Computed values

Compound & Space group & System & Method & Remark & Result \\
\hline
CuPt-ordered InGaP₂ & R3m & (011̄8) slab, top layer P, then InGaP, from the bulk band edges & r2SCAN & - & conduction band minimum below the vacuum level 4.3 eV \\
LiAc₂MoO₆ & P2₁/c & - & r2SCAN+U & - & mean Bader charge on lithium atoms 0.91 e; mean Bader charge on actinium atoms 2.29 e; mean Bader charge on molybdenum atoms 2.58 e; mean Bader charge on oxygen atoms -1.34 e \\
HfZr₂Co₃Zn₃In₃ & Imm2 & +1.5% biaxial strain in the (001) plane, other dimensions held & PBEsol & - & min. optical phonon freq. at Γ (imag. as negative) 40.36 cm⁻¹ \\
AlMoO₃ & P2₁/m & at 600 K & r2SCAN+U & - & median speed of heat-carrying phonons along the highest-κ direction 3.0 km/s; median phonon lifetime (heat-carrying modes, κ_max direction) 7.0 ps \\
stannite-type Cu₂CdSnTe₄ & - & carriers: holes & HSE06 with spin-orbit coupling where it matters, at 300 K & - & valence-band DOS effective mass m_d* from HSE06 0.51 mₑ \\
CuC4ONH7Cl & C2/m & - & r2SCAN+rVV10 & - & electron effective mass m* 3.80 mₑ \\
Y₅Ir₂Te₂ & Cmce & - & r2SCAN+rVV10 & - & μ_0M_s 0.050 T; spin polarization P at the Fermi energy 16 % \\
Tl3CoBr5 & I4/mcm & - & r2SCAN+U+rVV10 & - & electron DOS mass m_de 3.5 mₑ; N_C (300 K) 1.6e+20 cm⁻³; CB1–CB2 separation within the CBM spin channel 0.05 eV; effective mass (holes) 1.7 mₑ; valence band DOS mass 5.9 mₑ; effective DOS N_v (T = 300 K) 3.6e+20 cm⁻³ \\
tetradymite-type Bi₂Te₂Se & - & -1.5% uniaxial strain along [1-100] & rVV10 & - & min. optical phonon freq. at Γ (imag. as negative) 36.59 cm⁻¹ \\
Fe₃GaC & R3̄m & - & r2SCAN & - & G 78.9 GPa; Young's modulus (Y) 203 GPa; Poisson coefficient 0.29; ρ 7.34 g/cm^3; bulk modulus of elasticity 156 GPa; universal anisotropy index (5G_V/G_R + K_V/K_R − 6) 0.70 \\
CrB-type nickel monoboride & - & - & r2SCAN & - & smallest boron–boron separation d_min 1.78 Å; Ni–B nearest-neighbor distance 2.09 Å \\
FeCo₃Pt₃ & Cm & - & HSE06 & doubtful: it includes the strain energy of another functional's geometry & formation enthalpy -0.3 eV/atom \\
Fe₆In₂Sn₃Pb & Imm2 & - & HSE06 & not the ground state & formation enthalpy 0.1 eV/atom \\
Na₃CuFe₃O₈ & R3̄m & - & r2SCAN+U & - & formation enthalpy -1.5 eV/atom \\
a-O₆₆.₆₇Te₃₃.₃₃ & - & Ni_Te defect, mean over sites & HSE06 & this method missed its lab check; a learned potential made the glass; only 2 of 6 sites gave a value & vertical level position in the gap measured from E_V, charge change 0 to +1 -0.16 eV; E_C − E_t, vertical transition 0 → +1 4.11 eV \\
aluminum (100) on lanthanum stannate (100) & - & - & r2SCAN+rVV10 with HSE06 band edges & this method failed a lab check: a barrier's change between two metals on one substrate & barrier height Φ_Bn 0.77 eV; barrier height Φ_Bp 3.67 eV \\
Ba₂PdGa₇ & P4̄m2 & - & r2SCAN & - & ħω_p (intraband, unscreened) 4.07 eV; lowest bare plasma energy over all polarisations 3.18 eV; position of the lowest plasmon resonance 11.96 eV; −ε_1/ε_2 at 633 nm 0.15; opaque-surface solar absorptance α_sol 39 %; luminous transmittance of a 10 nm thick film 20 % \\
HfZr2FeCu2Al3 & Amm2 & - & r2SCAN & - & DOS at E_F 0.74 per eV per atom \\
Ge3Sb2O9 & P63/m & - & HSE06 & - & electronic dielectric constant 3.41; optical index n 1.85; linear birefringence 0.061; sub-bandgap reflectance 0.088; electronic contribution to the polarizability 21.9 Å³ per formula unit \\
ScAgAu₂Ga₂ & P3̄m1 & - & r2SCAN & - & formation enthalpy -0.5 eV/atom \\
amorphous Zr71Ti14Al9Hf6 oxide & - & - & r2SCAN+rVV10 & a learned potential made the glass; this method failed its lab check; its conductivities tend to be low & harmonic Allen-Feldman heat conductivity at room temperature 1.04 W/mK; thermal diffusivity κ/(ρc) at room temperature 0.403 mm²/s \\
VW₂Ge₃Si₃ & I4mm & - & vdW-DF-cx & - & calculated E_g 0.0 eV \\
Pb₂CdSeTe₂ & C2/m & (100) slab, 13.0 Å film & TM & doubtful: it includes the strain energy of another functional's geometry & surface energy per unit area 0.4 J/m^2 \\
Ag₃SbTe₄ & C2/m & - & PBEsol & - & average DOS within approximately ±0.2 eV of the Fermi level 0.402 states/eV per atom \\